First-principles data

Within r2SCAN+U, MnO3Zn (10-17) [#148] (terminated by O over ZnO and Mn) is found to have a specific surface energy of 1.0 J m-2.
Within r2SCAN, LaPdRhSn2 [#129] is found to have a Re εr at 633 nm wavelength of -3.9 and an ε″(633 nm) of 17.
Within PBEsol, zircon-type lutetium vanadate [#141] (at a pressure of 6 GPa) is found to have a minimum optical phonon frequency ω_min at the Γ point (imaginary modes negative) of 47.31 cm-1, an average electronic part of the relative permittivity of 4.595, a direction-averaged n(0) of 2.144 and a birefringence n∥ − n⊥ relative to the optic axis of 0.189.
Thulium incorporated on the platinum sublattice in PtF4 (platinum(IV) fluoride) [#43] was studied in HSE06 (remark: further charges may be stable; 4f levels left out), where its trap level Et − Ev (0/-) equals 0.72 eV and its trap depth Ec − Et (0/-) equals 2.71 eV.
Within r2SCAN, SrLaAu4 [Immm] is found to have a Sr 4d projected DOS at the Fermi level (states/eV per Sr atom) of 0.56, a La 5d projected DOS at the Fermi level (states/eV per La atom) of 1.40, a La 4f projected DOS at the Fermi level (states/eV per La atom) of 0.16 and an Au 5d projected DOS at the Fermi level (states/eV per Au atom) of 0.055.
Within r2SCAN, Ba2Ni3 [#164] (remark: the magnetic order is undecided) is found to have a max. atomic moment of 0.35 μ_B, a net magnetization of 0.04 T, a Fermi-level spin polarization magnitude of 42 % and a FM stabilisation energy against the most favourable competing order of 0.0 meV per magnetic atom.
Ca2CuN2Pd [#47] was studied in PET-OMat-S (machine-learned potential), where its minimum optical phonon frequency ω_min at the Γ point (imaginary modes negative) equals 74.34 cm-1.
As measured, K2CO3 (P21/c) has a refractive index of 1.531 (monoclinic, at 589 nm). Within r2SCAN, K2CO3 (pearl ash) [#14] is found to have an electronic dielectric constant of 2.29, a vibrational part of the static dielectric constant of 3.89, a refractive index of 1.51, a birefringence magnitude of 0.114, a sub-gap reflectivity R of 0.042 and an electronic polarizability of 6.67 Å³ per formula unit.